- AgBiSCl2 [Cmcm, #63]: DFT (PBE) conventional cell volume 503.0 Å³, number of formula units Z 4
- ScPd [Pm-3m]: MACE-MPA-0 (a learned potential that was trained on PBE), at its own relaxed structure and not DFT's volume of the conventional unit cell 36.38 Å³, number of formula units Z 1
- TaW3N [P4/nmm, #129]: r2SCAN meta-GGA cell volume 138.2 Å³, number of atoms in the cell 10, volume per atom 13.82 Å³
- NiSnTa2O8 [C2/m, #12]: DFT-LDA unit-cell volume 309.9 Å³, number of atoms in the cell 24
- Mg2PtAl [P63/mmc]: r2SCAN meta-GGA unit cell volume 141.6 Å³, number of formula units Z 2
- InGa5P4As2 [P3m1, #156]: r²SCAN50 cell volume 257.3 Å³, number of formula units Z 1
- BaSr2HgHf2Zr2O12 [C2, #5]: r2SCAN meta-GGA volume of the conventional unit cell (40 atoms) 551.6 Å³
- CuPt-ordered GaAlAs2 [R3m, #160]: DFT (PBE) volume of the conventional unit cell (hexagonal axes) 284.0 Å³, number of formula units Z 3
- Ba2ZnSn [Fm-3m, #225]: MACE-MPA-0+D3(BJ) (machine-learned potential) unit cell volume 560.3 Å³, number of atoms in the cell 16, volume per atom 35.02 Å³
- Mg2LuNbO6 [R3, #146]: DFT (PBEsol) unit-cell volume (hexagonal axes, 30 atoms) 341.5 Å³
- Ga8O5(BO4)(BO3)3 [Cm, #8]: r2SCAN meta-GGA conventional cell volume 678.0 Å³, number of atoms in the cell 60
- La4GeTe3 [I4/mmm]: r2SCAN meta-GGA cell volume V (Z = 2) 537.1 Å³